Calculated properties

PBEsol+DMFT gives Hf3TiO2 (C2/m) an electronic specific heat coefficient of 5.070 mJ/(mol K²). PBEsol+DMFT gives NiZnAs (P4/nmm, #129) an electronic specific heat coefficient of 3.432 mJ/(mol K²). PBEsol+DMFT predicts that Cu₂Ni (Cmcm, #63) (in the unit cell of Cu₂Al) has an electronic specific heat coefficient of 6.090 mJ/(mol K²). PBEsol+DMFT predicts that CaCrMnP2 (I-4m2) (-1.5% biaxial strain in the (100) plane) has an electronic specific heat coefficient of 44.785 mJ/(mol K²). PBEsol+DMFT gives a (101) slab of Ti₃RuZn₂ (~9 Å thick ({310} of the parent cubic lattice)) an electronic specific heat coefficient of 15.690 mJ/(mol K²). PBEsol+DMFT predicts that Ti₂CPb (C2/m, #12) has an electronic specific heat coefficient of 6.280 mJ/(mol K²). PBEsol+DMFT gives Ta₆Co₅Cu (Immm, #71) an electronic specific heat coefficient of 72.88 mJ/(mol K²). PBEsol+DMFT gives a (0001) slab of CoNi₂ (roughly 12 Å in thickness, a {111} face of the cubic parent, outermost nickel substituted with copper) an electronic specific heat coefficient of 52.77 mJ/(mol K²). PBEsol+DMFT gives CaNi2Ga2 (Fmmm) an electronic specific heat coefficient of 7.985 mJ/(mol K²). PBEsol+DMFT predicts that the Cr₂WMoN₄ (11-20) surface (P-6m2, #187) (d_slab = 5.6 Å) has an electronic specific heat coefficient of 42.008 mJ/(mol K²). PBEsol+DMFT gives Nb2V3Al (R-3m) an electronic specific heat coefficient of 17.742 mJ/(mol K²). PBEsol+DMFT gives Ir₃RuO₈ (Immm, #71) (under uniaxial strain of +3% in the [100] direction) an electronic specific heat coefficient of 18.72 mJ/(mol K²). PBEsol+DMFT predicts that MoIr₅ (Cmmm, #65) (8 GPa) has an electronic specific heat coefficient of 10.692 mJ/(mol K²). PBEsol+DMFT predicts that Ba₃SrTi₄O₁₀ (I4/mmm, #139) has an electronic specific heat coefficient of 33.66 mJ/(mol K²). PBEsol+DMFT gives the V₄N₃ (1 0 0) surface (I4/mmm, #139) (d_slab = 4.0 Å) an electronic specific heat coefficient of 11.389 mJ/(mol K²). PBEsol+DMFT gives HfTa₂TiO₈ (P2/m, #10) an electronic specific heat coefficient of 37.81 mJ/(mol K²). PBEsol+DMFT predicts that ScCoPt₂ (P4/mmm, #123) has an electronic specific heat coefficient of 52.24 mJ/(mol K²). PBEsol+DMFT predicts that VTaCB (P-6m2, #187) has an electronic specific heat coefficient of 3.860 mJ/(mol K²). PBEsol+DMFT gives the Ti₂Au₃ (1 0 0) surface (P4/nmm, #129) (d_slab = 6.7 Å) an electronic specific heat coefficient of 22.240 mJ/(mol K²). PBEsol+DMFT predicts that Ni₃GeSe₄ (Fmm2, #42) has an electronic specific heat coefficient of 21.096 mJ/(mol K²). PBEsol+DMFT gives Pd₃AuSn₂Sb₆ (R-3, #148) an electronic specific heat coefficient of 13.08 mJ/(mol K²). PBEsol+DMFT gives TiWPtAl₃ (Amm2, #38) an electronic specific heat coefficient of 4.014 mJ/(mol K²). PBEsol+DMFT gives CoCu (R-3m) an electronic specific heat coefficient of 16.434 mJ/(mol K²). PBEsol+DMFT gives FeTi2Si2 (C2/m) an electronic specific heat coefficient of 7.155 mJ/(mol K²).